crystal	symmetry	functional	n-type power factor anisotropy at room temperature (AMSET, best-axis peak over worst-axis value at the same doping)	n-type PF_max at room temperature (AMSET, best axis) [μW/(cm K²)]	AMSET n-type conductivity at room temperature for n = 10¹⁹ cm⁻³ [S/cm]	electron mobility at n = 10¹⁹ cm⁻³ and 300 K (AMSET) [cm2/V·s]
SbSiTe3	R-3	AMSET without the carriers' screening of phonons (r²SCAN's bands fitted to HSE06's, with spin-orbit coupling)	6.7	6.1	380	237